| Compound | Space group | Theory | Bulk modulus B [GPa] | measured |
|---|---|---|---|---|
| zirconium titanium selenide (ZrTi₄Se₁₀) | P-3m1 | rVV10 | 38 | - |
| rock-salt EuSe | Fm-3m | PBE0 | 44 | bulk modulus = 53 GPa (cubic) |
| CN₂O₂Sc₆ | C2/m | r2SCAN | 161 | - |
| barium thallium oxide (BaTlO₃) | Pm-3m | PBEsol | 106 | - |
| thortveitite-type YDS | - | PBEsol | 145 | Y2Si2O7 (γ, P21/c): bulk modulus = 112 GPa (ceramic) |
| O₈Sb₃Ta | P-1 | r2SCAN+rVV10 | 93 | - |
| intermetallic Ti₅Ru₄Zn | P4/mmm | r2SCAN | 201 | - |
| intermetallic Ba₄Pt₃Au | Pmm2 | r2SCAN | 44 | - |
| CaTiSiF2 | P3m1 | r2SCAN | 81 | - |
| intermetallic CrNiRh₂ | P4/mmm | r2SCAN | 203 | - |
| intermetallic Hf₃PdNi₂ | P4/mmm | HSE06 | 157 | - |
| Ta2Co | I4/mcm | EAM (force field) | 161 | - |